DFT results

| Formula | Symmetry | Theory | Result |
|---|---|---|---|
| LaMgPd2Zn2 | P-3m1, no. 164 | DFT (r2SCAN) | cell volume V (6 atoms) 116.5 Å³ |
| Sc4CoCu3 | Pmm2 | PET-OMat-S (machine-learned potential) | unit cell volume (Z = 1) 138.2 Å³ |
| RuPtS4 | Cmmm, no. 65 | DFT (PBEsol) | conventional cell volume (12 atoms) 210.5 Å³; volume per atom 17.54 Å³ |
| potassium zirconate | P63/mcm, no. 193 | DFT (r2SCAN) | unit cell volume (Z = 4) 367.7 Å³ |
| Ta2PdH2 | I4/mmm, no. 139 | DFT (PBE) | volume of the conventional unit cell (10 atoms) 109.7 Å³ |
| V2NbRu | P4/mmm, no. 123 | optPBE-vdW | conventional cell volume (Z = 1) 58.34 Å³ |
| CdH2SBr2 | Cmc21, no. 36 | r2SCAN+rVV10 | cell volume V (24 atoms) 513.4 Å³ |
| indium monotelluride | R3m, no. 160 | DFT-LDA | unit cell volume (hexagonal axes) 397.9 Å³; number of formula units Z 6; volume per atom 33.16 Å³ |
| RuOsB4 | Pmm2, no. 25 | DFT (r2SCAN) | unit cell volume (6 atoms) 54.30 Å³ |
| IrAgSn4 | P4/mmm, no. 123 | MS-B86bl | volume of the conventional unit cell (Z = 1) 138.9 Å³ |
| CsLaCdTe3 | Cmcm | DFT (r2SCAN) | conventional cell volume (Z = 4) 984.6 Å³ |
| ordered Hf0.5Zr0.5O2 | Pmmn, no. 59 | DFT (PBEsol) | unit cell volume 131.2 Å³; number of atoms in the cell 12 |
| HfMo2N | Cmmm, no. 65 | BLYP | conventional cell volume 121.8 Å³; number of atoms in the cell 8; volume per atom 15.22 Å³ |
| Na4AuBr2Cl | P2/m | SevenNet-l3i5 (machine-learned potential) | unit cell volume 212.8 Å³; number of formula units Z 1 |
| CaPd2Cd | I4/mmm, no. 139 | DFT (r2SCAN) | unit cell volume 149.7 Å³; number of atoms in the cell 8 |
| Cs2PbClI3 | Immm, no. 71 | DFT (PBEsol) | unit-cell volume 667.6 Å³; number of formula units Z 2 |
| Ta8Nb3 | C2/m, no. 12 | DFT (PBEsol) | unit cell volume (Z = 2) 387.8 Å³ |
| ZnIn4P4S | R3m | r2SCAN+rVV10 | conventional cell volume (hexagonal axes, 30 atoms) 732.9 Å³ |
| InGaAs2 | Pmc21 | DFT (r2SCAN) | volume of the unit cell 204.0 Å³; number of formula units Z 2; volume per atom 25.50 Å³ |
| La2ZnAs4 | I-4m2 | DFT (r2SCAN) | cell volume 334.9 Å³; number of formula units Z 2 |
| Ag6CuPt7 | Amm2, no. 38 | MACE-MPA-0 (machine-learned potential) | cell volume V 454.6 Å³; number of formula units Z 2 |
| Zr8AlIn3 | Imm2 | MACE-MPA-0 (machine-learned potential) | unit cell volume (24 atoms) 525.1 Å³ |
| Ni2AuSi | P4/mmm, no. 123 | hybrid DFT (HSE06) | cell volume V 49.61 Å³; number of formula units Z 1 |
| Ag26ZnF27 | Fm-3m | DFT (r2SCAN) | conventional cell volume (Z = 4) 3186 Å³; volume per atom 14.75 Å³ |
| Y2InGe | P21/m, no. 11 | DFT (r2SCAN) | volume of the conventional unit cell (Z = 2) 203.8 Å³ |
| CdGa2I2Br6 | P-3, no. 147 | rev-vdW-DF2 | volume of the unit cell (Z = 1) 394.5 Å³ |
| K2BaYF8 | I-4m2 | DFT (r2SCAN) | volume of the unit cell 420.2 Å³; number of formula units Z 2 |
| RhCuGa2 | I-4m2, no. 119 | DFT (PBEsol) | unit cell volume (8 atoms) 106.4 Å³ |
| Cu4GaGe | Cmcm, no. 63 | DFT (r2SCAN) | unit cell volume (Z = 4) 318.7 Å³ |
| In2B | Pnnm, no. 58 | PET-OMat-S (machine-learned potential) | unit cell volume 117.0 Å³; number of formula units Z 2 |
| Pd6Si | P4/mmm | DFT (r2SCAN) | unit cell volume 105.5 Å³; number of atoms in the cell 7 |
| CdBi2HfO6 | R3, no. 146 | SevenNet-0 (machine-learned potential) | unit cell volume (hexagonal axes) 453.3 Å³; number of atoms in the cell 30; volume per atom 15.11 Å³ |